Ni9IrGe2 [P4/mmm] by r2SCAN meta-GGA → states at the Fermi level 0.86 per eV per atom
L12 lanthanum tristannide [Pm-3m] by PBEsol + SOC → highest phonon energy 18 meV
magnesium nickel arsenide (MgNi5As4) [Cmc2_1] by r2SCAN+rVV10 → density 7.22 g/cm³, energy above competing phases 30 meV/atom, cohesive energy 4.22 eV/atom, states at Fermi level 0.38 per eV per atom
Ag-In-Ga compound Ag4InGa5 [Cm], using the Pd4InGa5 cell parameters by SOGGA → density of states within about 0.2 eV of the Fermi level 0.308 states/eV per atom
potassium hexachlorocadmate [R-3c], (01-12) face, Cl-terminated, with K beneath, from the bulk band edges by r2SCAN+rVV10 → surface electron affinity 3.1 eV
BaMnP2O7 [P-1] by r2SCAN+U → electrons per atom (filled shells, Ba 5p) 6.0, band centre from the valence band top (filled shells, Ba 5p) -11.13 eV, electrons per atom (filled shells, Mn 3d) 5.2, band centre from the valence band top (filled shells, Mn 3d) -2.19 eV, electrons per atom (filled shells, P 3p) 1.1, band centre from the valence band top (filled shells, P 3p) -6.20 eV
Na2C2 [I41/acd] by r2SCAN meta-GGA → bulk over shear modulus 1.92, longitudinal sound speed 5.72 km/s, transverse sound speed 3.17 km/s, mean sound speed 3.53 km/s, Debye temperature 404 K, minimum lattice thermal conductivity 0.99 W/(m K)
cesium iron oxide (CsFeO4) [Pnma] by HSE06 hybrid DFT → sizes of the largest moments within atomic spheres (Fe) 0.81 μB, sizes of the largest moments within atomic spheres (O) 0.22 μB